Q: What does r²SCAN give for RhAuZn<sub>4</sub> (No. 71)?
A: The hull distance is 73 meV/atom, the cohesive energy per atom is 2.72 eV/atom, the DOS at the Fermi level is 0.23 per eV per atom, the bare Sommerfeld coefficient is 3.30 mJ/(mol K²), the volumetric mass density is 10.96 g/cc and the DFT+SOC formation energy is -0.267 eV/atom.

Q: What does r²SCAN give for Rh<sub>3</sub>ZnIn<sub>3</sub> (No. 166)?
A: The hull distance is 38 meV/atom, the cohesive energy per atom is 4.03 eV/atom, the DOS at the Fermi level is 0.39 per eV per atom, the bare Sommerfeld coefficient is 6.44 mJ/(mol K²) and the volumetric mass density is 9.71 g/cc.

Task: estimate the r²SCAN result for VMnRuAl (F-43m).
Answer: hull distance 86 meV/atom, cohesive energy per atom 4.90 eV/atom, DOS at the Fermi level 0.54 per eV per atom, bare Sommerfeld coefficient 5.12 mJ/(mol K²) and volumetric mass density 7.50 g/cc

Task: estimate the r²SCAN result for Mg2Ir2Si3 (C2/m).
Answer: hull distance 66 meV/atom, cohesive energy per atom 5.11 eV/atom, DOS at the Fermi level 0.24 per eV per atom, bare Sommerfeld coefficient 3.92 mJ/(mol K²), volumetric mass density 7.89 g/cc and DFT+SOC formation energy -0.570 eV/atom

Q: What does r²SCAN give for Nd<sub>10</sub>Au<sub>3</sub>As<sub>8</sub>O<sub>10</sub> (No. 87) (remark: 4f levels left out)?
A: The hull distance is 0.0 meV/atom, the DOS at the Fermi level is 0.05 per eV per atom, the bare Sommerfeld coefficient is 3.7 mJ/(mol K²), the volumetric mass density is 7.42 g/cc and the DFT+SOC formation energy is -2.388 eV/atom.

Q: What does r²SCAN give for W<sub>3</sub>MnB<sub>3</sub> (No. 63)?
A: The hull distance is 34 meV/atom, the cohesive energy per atom is 6.91 eV/atom, the DOS at the Fermi level is 0.41 per eV per atom, the bare Sommerfeld coefficient is 6.72 mJ/(mol K²), the volumetric mass density is 14.51 g/cc and the DFT+SOC formation energy is -0.366 eV/atom.

Q: What does r²SCAN give for ScZrW4 (F-43m)?
A: The hull distance is 37 meV/atom, the cohesive energy per atom is 6.96 eV/atom, the DOS at the Fermi level is 0.61 per eV per atom, the bare Sommerfeld coefficient is 8.70 mJ/(mol K²), the volumetric mass density is 13.11 g/cc and the DFT+SOC formation energy is -0.018 eV/atom.

Q: What does r2SCAN+rVV10 give for La2NiRhBi4 (P-4m2)?
A: The hull distance is 72 meV/atom, the cohesive energy per atom is 4.34 eV/atom, the DOS at the Fermi level is 0.73 per eV per atom, the bare Sommerfeld coefficient is 13.84 mJ/(mol K²), the volumetric mass density is 10.05 g/cc and the DFT+SOC formation energy is -0.645 eV/atom.

Q: What does r2SCAN+rVV10 give for AuSb3S (P21/m)?
A: The hull distance is 109 meV/atom, the cohesive energy per atom is 3.09 eV/atom, the DOS at the Fermi level is 0.16 per eV per atom, the bare Sommerfeld coefficient is 1.90 mJ/(mol K²), the volumetric mass density is 7.89 g/cc and the DFT+SOC formation energy is -0.041 eV/atom.

Q: What does r²SCAN give for MgIn3Sn2 (Cmmm)?
A: The hull distance is 97 meV/atom, the cohesive energy per atom is 2.54 eV/atom, the DOS at the Fermi level is 0.43 per eV per atom, the bare Sommerfeld coefficient is 6.06 mJ/(mol K²), the volumetric mass density is 6.57 g/cc and the DFT+SOC formation energy is 0.033 eV/atom.

Q: What does r²SCAN give for Mn<sub>8</sub>Sn<sub>2</sub>B<sub>3</sub> (No. 59)?
A: The hull distance is 78 meV/atom, the cohesive energy per atom is 4.09 eV/atom, the DOS at the Fermi level is 0.41 per eV per atom, the bare Sommerfeld coefficient is 12.5 mJ/(mol K²), the volumetric mass density is 7.04 g/cc and the DFT+SOC formation energy is -0.169 eV/atom.

Q: What does r²SCAN give for Mg<sub>3</sub>Au<sub>2</sub>Pb (No. 123)?
A: The hull distance is 29 meV/atom, the cohesive energy per atom is 2.90 eV/atom, the DOS at the Fermi level is 0.31 per eV per atom, the bare Sommerfeld coefficient is 4.38 mJ/(mol K²), the volumetric mass density is 9.22 g/cc and the DFT+SOC formation energy is -0.442 eV/atom.

Q: What does r²SCAN give for Ti<sub>3</sub>PtN (No. 63)?
A: The hull distance is 39 meV/atom, the cohesive energy per atom is 6.22 eV/atom, the DOS at the Fermi level is 0.65 per eV per atom, the bare Sommerfeld coefficient is 7.70 mJ/(mol K²), the volumetric mass density is 8.57 g/cc and the DFT+SOC formation energy is -1.320 eV/atom.

Task: estimate the r2SCAN+rVV10 result for UCu<sub>2</sub>Na<sub>2</sub>Te<sub>4</sub> (#12).
Answer: hull distance 12 meV/atom, cohesive energy per atom 3.71 eV/atom, DOS at the Fermi level 0.26 per eV per atom, bare Sommerfeld coefficient 5.49 mJ/(mol K²), volumetric mass density 6.32 g/cc and DFT+SOC formation energy -0.755 eV/atom

Task: estimate the r²SCAN result for Ca<sub>2</sub>CoPtN (No. 123).
Answer: hull distance 43 meV/atom, cohesive energy per atom 4.64 eV/atom, DOS at the Fermi level 0.03 per eV per atom, bare Sommerfeld coefficient 0.40 mJ/(mol K²), volumetric mass density 6.63 g/cc and DFT+SOC formation energy -0.740 eV/atom

Q: What does r²SCAN give for Ni<sub>6</sub>ZnGa<sub>5</sub> (No. 65)?
A: The hull distance is 29 meV/atom, the cohesive energy per atom is 3.99 eV/atom, the DOS at the Fermi level is 0.44 per eV per atom, the bare Sommerfeld coefficient is 12.5 mJ/(mol K²) and the volumetric mass density is 8.93 g/cc.

Q: What does r²SCAN give for Y<sub>3</sub>Au<sub>4</sub>In<sub>2</sub> (No. 38)?
A: The hull distance is 17 meV/atom, the cohesive energy per atom is 4.30 eV/atom, the DOS at the Fermi level is 0.59 per eV per atom, the bare Sommerfeld coefficient is 12.60 mJ/(mol K²), the volumetric mass density is 10.62 g/cc and the DFT+SOC formation energy is -0.896 eV/atom.

Task: estimate the r²SCAN result for La<sub>2</sub>CoGa<sub>7</sub> (No. 115).
Answer: hull distance 46 meV/atom, cohesive energy per atom 3.79 eV/atom, DOS at the Fermi level 0.32 per eV per atom, bare Sommerfeld coefficient 7.5 mJ/(mol K²) and volumetric mass density 6.99 g/cc

Q: What does r²SCAN give for V<sub>3</sub>WMo<sub>4</sub> (No. 123)?
A: The hull distance is 4 meV/atom, the cohesive energy per atom is 5.69 eV/atom, the DOS at the Fermi level is 0.53 per eV per atom, the bare Sommerfeld coefficient is 9.92 mJ/(mol K²), the volumetric mass density is 10.18 g/cc and the DFT+SOC formation energy is -0.121 eV/atom.

Task: estimate the r²SCAN result for NbMnAs (Pnma).
Answer: hull distance 2 meV/atom, cohesive energy per atom 4.70 eV/atom, DOS at the Fermi level 0.45 per eV per atom, bare Sommerfeld coefficient 3.21 mJ/(mol K²) and volumetric mass density 8.20 g/cc

Q: What does r²SCAN give for Y<sub>3</sub>Mg<sub>3</sub>Ag<sub>2</sub>Ga (No. 189)?
A: The hull distance is 53 meV/atom, the cohesive energy per atom is 3.24 eV/atom, the DOS at the Fermi level is 0.65 per eV per atom, the bare Sommerfeld coefficient is 13.86 mJ/(mol K²) and the volumetric mass density is 4.95 g/cc.

Task: estimate the r²SCAN result for Rh<sub>4</sub>Cu<sub>3</sub> (No. 139).
Answer: hull distance 51 meV/atom, cohesive energy per atom 4.73 eV/atom, DOS at the Fermi level 1.08 per eV per atom, bare Sommerfeld coefficient 17.78 mJ/(mol K²) and volumetric mass density 11.08 g/cc

Task: estimate the r²SCAN result for Sc4RhPd2 (Cmmm).
Answer: hull distance 62 meV/atom, cohesive energy per atom 5.04 eV/atom, DOS at the Fermi level 0.61 per eV per atom, bare Sommerfeld coefficient 10.01 mJ/(mol K²) and volumetric mass density 6.05 g/cc

Q: What does r²SCAN give for Ti<sub>6</sub>Mn<sub>5</sub>Rh (No. 71)?
A: The hull distance is 6 meV/atom, the cohesive energy per atom is 4.41 eV/atom, the DOS at the Fermi level is 0.65 per eV per atom, the bare Sommerfeld coefficient is 18.4 mJ/(mol K²) and the volumetric mass density is 6.70 g/cc.

Task: estimate the r²SCAN result for Mg<sub>2</sub>Rh<sub>3</sub>Sb (No. 164).
Answer: hull distance 0.0 meV/atom, cohesive energy per atom 4.35 eV/atom, DOS at the Fermi level 0.35 per eV per atom, bare Sommerfeld coefficient 4.92 mJ/(mol K²), volumetric mass density 8.70 g/cc and DFT+SOC formation energy -0.631 eV/atom

Task: estimate the r²SCAN result for Sc2Mg3Zr3 (Amm2).
Answer: hull distance 113 meV/atom, cohesive energy per atom 3.72 eV/atom, DOS at the Fermi level 0.70 per eV per atom, bare Sommerfeld coefficient 13.20 mJ/(mol K²) and volumetric mass density 3.91 g/cc

Q: What does r2SCAN+rVV10 give for Ag2HgSnSe2S2 (Fmm2)?
A: The hull distance is 33 meV/atom, the cohesive energy per atom is 3.04 eV/atom, the DOS at the Fermi level is 0.003 per eV per atom, the bare Sommerfeld coefficient is 0.048 mJ/(mol K²), the volumetric mass density is 6.06 g/cc and the DFT+SOC formation energy is -0.272 eV/atom.

Task: estimate the r²SCAN result for ScRhCu<sub>2</sub> (No. 123).
Answer: hull distance 60 meV/atom, cohesive energy per atom 4.79 eV/atom, DOS at the Fermi level 0.17 per eV per atom, bare Sommerfeld coefficient 1.60 mJ/(mol K²) and volumetric mass density 8.19 g/cc

Q: What does r²SCAN give for ThGa (No. 62)?
A: The hull distance is 0.0 meV/atom, the cohesive energy per atom is 4.99 eV/atom, the DOS at the Fermi level is 0.72 per eV per atom, the bare Sommerfeld coefficient is 3.38 mJ/(mol K²), the volumetric mass density is 9.70 g/cc and the DFT+SOC formation energy is -0.615 eV/atom.

Task: estimate the r²SCAN result for HfRuGa<sub>5</sub> (No. 123).
Answer: hull distance 45 meV/atom, cohesive energy per atom 4.23 eV/atom, DOS at the Fermi level 0.36 per eV per atom, bare Sommerfeld coefficient 5.95 mJ/(mol K²), volumetric mass density 8.93 g/cc and DFT+SOC formation energy -0.395 eV/atom

Q: What does r²SCAN give for La<sub>6</sub>IrPd<sub>5</sub> (No. 71)?
A: The hull distance is 73 meV/atom, the cohesive energy per atom is 5.04 eV/atom, the DOS at the Fermi level is 0.70 per eV per atom, the bare Sommerfeld coefficient is 19.7 mJ/(mol K²), the volumetric mass density is 8.85 g/cc and the DFT+SOC formation energy is -0.768 eV/atom.

Task: estimate the r²SCAN result for CaRh2Ga5 (Immm).
Answer: hull distance 80 meV/atom, cohesive energy per atom 3.98 eV/atom, DOS at the Fermi level 0.37 per eV per atom, bare Sommerfeld coefficient 7.04 mJ/(mol K²) and volumetric mass density 6.99 g/cc